Gd12Al17Si3O45N3 (P1) was studied in DFT-r2SCAN, where its unit cell volume (Z = 1) equals 883.2 Å³ and its volume per atom equals 11.04 Å³. Within DFT-r2SCAN, PbTaF7 (P-1) is found to have a unit cell volume of 256.3 Å³ and a number of formula units Z of 2.